* La₂Pt₄GeAs₃ in P-4m2, tetragonal: DFT-r2SCAN R(450 nm) 45 %, R(550 nm) 47 %, R(633 nm) 45 %, R(650 nm) 45 %
* Y₂Ru₃IrGe₄ in P-4m2, tetragonal: DFT-r2SCAN R(450 nm) 38 %, R(550 nm) 46 %, R(633 nm) 44 %, R(650 nm) 45 %